[HSE06] AlBPN (space group P3m1): formation energy = -0.83 eV per atom
[PET-OMat-S (machine-learned potential)] Li2KP (space group R-3m): bulk modulus = 22 GPa
[HSE06] AlNi14As (space group P4/mmm): calculated band gap = 0.00 eV
[r2SCAN] InCuZr (space group Cmcm): absorption of a small sphere in water (400 to 700 nm) = 13 μm²/μm³, absorption of a small sphere in water (700 to 1350 nm) = 4.8 μm²/μm³
[r2SCAN] Zn11Eu (space group I41/amd): resistivity times mean free path along worst axis = 30.1 ×10⁻¹⁶ Ω m²
[PBEsol] TiHf2SiO8 (space group Cmm2): formation energy = -3.22 eV per atom
[r2SCAN + spin-orbit coupling] perovskite RhBiO3, free carriers (electrons) (remark: The undoped crystal's own electrons and holes change the coefficient by 10 μV/K or more up to 10¹⁹ per cm³ at 600 K and up to 10²⁰ at 900 K, and the second set's often at heavier doping and lower temperature too. Those values hang on the gap, and on giving electrons and holes the same relaxation time. r2SCAN usually makes a gap too narrow. HSE06 gives these bands a gap of 1.65 eV): Seebeck coefficient at 300 K (doping 1e+18 per cm³) = -640 μV/K, Seebeck coefficient at 300 K (doping 1e+19 per cm³) = -442 μV/K, Seebeck coefficient at 300 K (doping 1e+20 per cm³) = -246 μV/K, Seebeck coefficient at 300 K (doping 1e+21 per cm³) = -84 μV/K
[r2SCAN] TaGaZn2N4 (space group Pmn21), T/K = 300: lattice thermal conductivity = 40 W/(m K), isotopically pure lattice thermal conductivity = 42 W/(m K), lattice thermal conductivity in 100 nm grains = 14 W/(m K), lattice thermal diffusivity = 16 mm²/s, isochoric heat capacity = 2.52 MJ/(m³ K), heat capacity weighted anharmonic linewidth percent of frequency = 0.53
[HSE06 + spin-orbit coupling] Ag2CuPO4 (space group P1), holes: Seebeck coefficient at 600 K (doping 1e+18 per cm³) = 751 μV/K, Seebeck coefficient at 600 K (doping 1e+19 per cm³) = 553 μV/K, Seebeck coefficient at 600 K (doping 1e+20 per cm³) = 356 μV/K, Seebeck coefficient at 600 K (doping 1e+21 per cm³) = 167 μV/K
[r2SCAN] Sn3Zr10Sb3 (space group P-62m): unscreened plasma energy of free electrons = 2.47 eV, least unscreened plasma energy over polarisations = 1.57 eV, lowest plasmon = 16.80 eV, sunlight absorbed by an opaque piece = 47 %, daylight through a 10 nm film = 26 %, width of hyperbolic range = 0.00 eV
[r2SCAN+rVV10] C18H9F4NO2 (space group P-1): calculated least direct gap = 1.91 eV
[r2SCAN] Pd8CuSi2 (space group C2/m): plasma frequency = 4.52 eV, rms Fermi velocity = 5.68 ×10⁵ m/s, resistivity times mean free path = 14.5 ×10⁻¹⁶ Ω m², lowest plasma frequency = 4.24 eV, highest plasma frequency = 4.81 eV, resistivity times mean free path along best axis = 13.1 ×10⁻¹⁶ Ω m²
[r2SCAN+rVV10] CoRb2S2 (space group Ibam): mean on site force constant (Rb) = 34 N/m, mean on site force constant (Co) = 121 N/m, mean on site force constant (S) = 91 N/m
[r2SCAN] alpha-Zr (space group P63/mmc): states at the Fermi level per eV per atom of its element (Zr 4d) = 0.68
[r2SCAN] HfCa6O8 (space group Fm-3m), T/K = 600: cubic forces at classical thermal displacements percent of harmonic = 22, four phonon percent of heat carrying phonons scattering = 8, tunnelling percent of conductivity = 13
[r2SCAN] Al3Au4Cu2 (space group C2/c): field gradient Vzz (Cu) = -2.35 ×10²¹ V/m², field gradient's asymmetry (Cu) = 0.39, quadrupole coupling size (Cu) = 12.5 MHz, highest NQR line (Cu) = 6.40 MHz